Computed values

[r2SCAN] wurtzite cadmium selenide: volume of the unit cell = 115.3 Å³, number of atoms in the cell = 4
[MS-B86bl] tetragonal Pd2PtAl (space group P4/mmm): volume of the unit cell = 57.56 Å³, number of atoms in the cell = 4, volume per atom = 14.39 Å³
[r2SCAN+rVV10] tetragonal Nb9Se (space group P4/m): volume of the unit cell (10 atoms) = 176.4 Å³
[PBEsol] Sc5IrIn4 (space group P4/mmm): volume of the unit cell (10 atoms) = 205.6 Å³, volume per atom = 20.56 Å³
[r2SCAN] Hf2NbAl (space group P4/mmm): volume of the unit cell = 77.84 Å³, number of atoms in the cell = 4
[HSE06] tetragonal Y2ScInN4 (space group P4/mmm): volume of the unit cell = 106.6 Å³, number of formula units Z = 1
[PBE] monoclinic Ga6P2As3Sb (space group Cm): volume of the unit cell (24 atoms) = 580.2 Å³
[HISS+SOC] HfVSb (space group I4/mmm): volume of the unit cell (12 atoms) = 226.0 Å³, volume per atom = 18.83 Å³